DFT results

compound & method & interfacial energy γ [J/m^2] \\
\hline
Sb on BeTe(001) & DFT-r2SCAN & 0.71 \\